Simulation summary

Calculations on the (100) surface plane of MgSn₂O₃ in Pnma (O termination above O and Sn) with r²SCAN yield a surface energy per unit area of 0.61 J m-2.
Calculations on ordered Hg₀.₅Cd₀.₅S in Pnma with r2SCAN+rVV10 yield an electron effective mass m_e* along the c direction of 0.091 m_e, a conduction-band effective mass along b of 0.10 m_e and a m_e*[100] of 0.11 m_e.
With PBEsol + spin-orbit coupling, we obtain for Ti4AuInN2 in P-6m2 a superconducting gap Δ of 0.015 meV, a London length λ_L of 80 nm, a coherence length in the superconducting state of 2800 nm, a Sommerfeld constant γ including the electron-phonon factor (1 + λ) of 14 mJ/(K² mol of formula units), an electronic density of states N(E_F) for both spin directions of 0.54 per eV per atom and a plasma frequency ω_p of 2.8 eV.
With r²SCAN, we obtain for high-temperature La₂WO₆ a modulus of rigidity of 49.3 GPa, a Young's modulus E of 131 GPa, a Poisson's ratio σ of 0.33, a calculated density of 6.82 g/cm³, a bulk modulus of elasticity of 128 GPa and an elastic anisotropy index Aᵁ of 0.11.
With r2SCAN + spin-orbit coupling, we obtain for holes in La3PtGa5O14 in P321 (remark: The holes are so heavy that they may hop rather than move in bands, which the calculation assumes) a maximum PF/τ at room temperature of 4.9 ×10¹⁰ W/(m K² s), a maximum PF/τ at 600 K of 3.4 ×10¹⁰ W/(m K² s) and a maximum PF/τ at 900 K of 2.6 ×10¹⁰ W/(m K² s).
With r2SCAN+DMFT at 600 K with a fixed double counting, we obtain for Fe4Ru3Pd in P-6m2 (double counting: fixed, kelvin: 600) a smaller of the magnetic-ion shares of the valence and conduction band edge states in DMFT, taken as 0 when no gap exists or a wide band sets it of 0.00 %.
With r²SCAN, we obtain for AgMn₂S₄ in Fd-3m an orbital-resolved DOS at E_F for Ag 4d (eV⁻¹ per Ag atom) of 0.10, an orbital-resolved DOS at E_F for Mn 3d (eV⁻¹ per Mn atom) of 0.40 and an orbital-resolved DOS at E_F for S 3p (eV⁻¹ per S atom) of 0.38.
Calculations on MgCo₄Ga₁₁ in P2/m with r²SCAN yield an imaginary part of the dielectric constant due to interband transitions at 0.5 eV of 17, an imaginary part of the dielectric constant due to interband transitions at 0.75 eV of 19, an imaginary part of the dielectric constant due to interband transitions at 1 eV of 21, an imaginary part of the dielectric constant due to interband transitions at 1.25 eV of 20, an imaginary part of the dielectric constant due to interband transitions at 1.5 eV of 17 and an imaginary part of the dielectric constant due to interband transitions at 2 eV of 20.